r²SCAN+U run on Co₂NiSiO₄ (Cm) finished: heat capacity at constant volume (50 K) = 27.2 J/(mol K), heat capacity at constant volume (100 K) = 68.0 J/(mol K), heat capacity at constant volume (200 K) = 120.8 J/(mol K), heat capacity at constant volume (298 K) = 148.8 J/(mol K), heat capacity at constant volume (600 K) = 181.6 J/(mol K), heat capacity at constant volume (1000 K) = 192.8 J/(mol K)
r2SCAN run on PtCuSr₃O₆ (C2/c) finished: heat capacity at constant volume (50 K) = 43 J/(mol K), heat capacity at constant volume (100 K) = 109 J/(mol K), heat capacity at constant volume (200 K) = 188 J/(mol K), heat capacity at constant volume (298 K) = 226 J/(mol K), heat capacity at constant volume (600 K) = 260 J/(mol K), heat capacity at constant volume (1000 K) = 270 J/(mol K)